Simulation summary

compound; space group; functional; remark; result
Mg2Rh4Pt2B; I4/mmm; r2SCAN; -; "ε2^inter(0.5 eV) 116; ε2^inter(0.75 eV) 78; ε2^inter(1 eV) 54; ε2^inter(1.25 eV) 32; ε2^inter(1.5 eV) 21; ε2^inter(2 eV) 17"
I4/mmm TiAl3(101)/P4_2/mnm MnF2(101) Schottky contact; -; r2SCAN+rVV10 with HSE06 band edges; this method failed a lab check: a barrier's change between two metals on one substrate; "n-type SBH 1.99 eV; p-type SBH 2.83 eV"